## M-type GdTaO₄ (#15)
r²SCAN results
B_0: 158 GPa

## Sr₂CdP₂ (#156)
GGA-PBEsol results
B_0: 39 GPa

## Cs₂TlGaO₄ (#82)
r²SCAN+rVV10 results
B_0: 58 GPa

## CuPtTe₄ (#10)
r²SCAN results
B_0: 40 GPa

## MgHf3N4 (Pm-3m)
r²SCAN+rVV10 results
B_0: 264 GPa

## CaZn (Pm-3m)
PBEsol+D3(BJ) results
B_0: 43 GPa

## Sc₄Pd₂AgAu (#166)
r²SCAN results
B_0: 111 GPa

## RuC4O4F6 (P-1)
r²SCAN+rVV10 results
B_0: 15 GPa